Computed values

Within r2SCAN + spin-orbit coupling, C₈H₁₀N₂ (No. 14) is found to have a valence spin splitting of 0.00 meV, a valence spin splitting coefficient α of 0.00 eV Å, a conduction spin splitting of 0.00 meV and a conduction spin splitting coefficient α of 0.00 eV Å.